| crystal | symmetry | method | remark | result |
|---|---|---|---|---|
| Ba₄PtAu₂ | C2/m, No. 12 | DFT (r2SCAN) | - | C46 3.5 GPa |
| Hf2IrGe | P21/m | DFT (r2SCAN) | - | C11 282 GPa; C12 126 GPa; C13 106 GPa; C22 225 GPa; C23 138 GPa; C33 179 GPa |
| La₃Ga₂Ge₂ | C2/m, No. 12 | DFT (r2SCAN) | - | C46 -6.4 GPa |
| MnPF | P-1 | DFT (r2SCAN) | - | C11 104 GPa; C12 53.3 GPa; C13 46.9 GPa; C22 88.6 GPa; C23 43.7 GPa; C33 72.8 GPa |
| Ti4GeAs7 | Pm | DFT (r2SCAN) | - | C46 -4.7 GPa |
| La₂MgNi₁₆ | R3m, No. 160 | DFT (r2SCAN) | - | C11 250 GPa; C12 108 GPa; C13 89.7 GPa; C33 273 GPa; C44 58.7 GPa; C14 -4.1 GPa |
| BaAg₂HfS₄ | I222, No. 23 | r2SCAN+rVV10 and r2SCAN | - | C11 84.3 GPa; C12 38.2 GPa; C13 31.6 GPa; C22 57.0 GPa; C23 26.1 GPa; C33 62.6 GPa |
| ZnAuF6 | P21/c | DFT (r2SCAN) | - | C46 1.5 GPa |
| ScAlSe₃ | Ama2, No. 40 | r2SCAN+rVV10 | elastically unstable | C44 -5.6 GPa; C55 29.9 GPa; C66 13.1 GPa |
| K5La4Si4O16F | I-4 | DFT (r2SCAN) | - | C16 -10.4 GPa |
| SrPdO₃ | Cmcm, No. 63 | DFT (r2SCAN) | - | C44 78.7 GPa; C55 62.9 GPa; C66 85.8 GPa |
| Zn₆GaAl₁₂ | R3̄, No. 148 | DFT (r2SCAN) | - | C15 0.8 GPa |
| Ca₂Ru₂BP₂ | C2/m, No. 12 | DFT (r2SCAN) | - | C44 48.3 GPa; C55 42.7 GPa; C66 34.9 GPa; C15 4.1 GPa; C25 17.2 GPa; C35 -18.3 GPa |
| BaAg₂(CO₃)₂ | P3̄, No. 147 | r2SCAN+rVV10 | elastically unstable | C11 87.3 GPa; C12 64.4 GPa; C13 34.3 GPa; C33 35.4 GPa; C44 -8.8 GPa; C14 -4.3 GPa |
| KZr2F8 | C2/m | DFT (r2SCAN) | - | C46 -11.9 GPa |
| LaCuAl₄ | Cmcm, No. 63 | DFT (r2SCAN) | - | C44 55.4 GPa; C55 75.9 GPa; C66 52.3 GPa |